Computed values

PBE+D3(BJ) predicts that t-selenium (remark: doubtful: it relaxed to a cell whose proportions differ from the given one's by over 8%) has a cell volume V (3 atoms) of 72.62 Å³ and a volume per atom of 24.21 Å³.
MACE-MPA-0 (machine-learned potential) predicts that Sr2K2NiO2Se2 (I4/mmm) has a conventional cell volume (Z = 2) of 406.2 Å³ and a volume per atom of 22.57 Å³.
PET-OMAD-S (machine-learned potential) gives cubic InAg (No. 221) a unit cell volume of 40.17 Å³, a number of formula units Z of 1 and a volume per atom of 20.09 Å³.
DFT (r2SCAN) predicts that orthorhombic NiVSi (No. 62) has a unit cell volume (Z = 4) of 146.3 Å³.
SevenNet-0 (machine-learned potential) predicts that AuIn (R-3m) (remark: doubtful: it relaxed to a cell whose proportions differ from the given one's by over 8%) has a volume of the conventional unit cell (hexagonal axes, 6 atoms) of 131.7 Å³.
HSEsol predicts that monoclinic Mg₄Cu₈Ge₄NTe₁₅ (No. 8) has a volume of the conventional unit cell of 1676 Å³ and a number of atoms in the cell of 64.
DFT (r2SCAN) gives rhombohedral Cd₂Pt₂SSe₃ (No. 160) a conventional cell volume (hexagonal axes, 24 atoms) of 475.1 Å³.
DFT (r2SCAN) predicts that Ca2Pt6SiB (R-3m) has a cell volume V (hexagonal axes, 30 atoms) of 516.9 Å³.
DFT (PBEsol) predicts that orthorhombic SrBaI₂Br₂ (No. 31) has a unit cell volume of 407.4 Å³, a number of atoms in the cell of 12 and a volume per atom of 33.95 Å³.
DFT (PBEsol) predicts that monoclinic Ag₄K₂Cl₄IBr (No. 6) has a cell volume V of 347.9 Å³ and a number of atoms in the cell of 12.
DFT (PBEsol) gives hexagonal AlNb₄C₂ (No. 194) a unit-cell volume of 197.5 Å³ and a number of formula units Z of 2.
r²SCAN+rVV10 predicts that Ta2N3 (P-3m1) has a unit cell volume of 59.00 Å³ and a number of atoms in the cell of 5.
hybrid DFT (HSE06) gives monoclinic Sn₂GeO₆ (No. 14) a unit cell volume (Z = 2) of 198.9 Å³.
DFT-LDA gives O3-sodium cobalt oxide a unit-cell volume (hexagonal axes) of 107.4 Å³ and a number of formula units Z of 3.
DFT (r2SCAN) gives orthorhombic ReZrB (No. 51) a unit cell volume of 247.3 Å³, a number of formula units Z of 6 and a volume per atom of 13.74 Å³.
r²SCAN+D3(BJ) predicts that orthorhombic CH₃GeNO (No. 62) has a unit cell volume (28 atoms) of 350.3 Å³.